Computed values

Formula	Symmetry	Method	Result
orthorhombic Zr₄PtGa₃	Pmm2	r2SCAN meta-GGA	shortest Ga–Ga distance 2.54 Å; NN Pt–Ga separation 2.65 Å; NN Zr–Pt separation 2.74 Å; NN Zr–Ga separation 2.79 Å
monoclinic K₃TlY₂O₆	C2/m	r2SCAN meta-GGA	NN Y–O separation 2.30 Å; NN Tl–O separation 2.35 Å; NN K–O separation 2.73 Å
KCrF3	C2/m	r²SCAN+U	NN Cr–F separation 1.97 Å; NN K–F separation 2.75 Å
monoclinic Cs₂CaV₂O₇	P2₁/c	r2SCAN meta-GGA	NN V–O separation 1.68 Å; NN Ca–O separation 2.35 Å; NN Cs–O separation 3.08 Å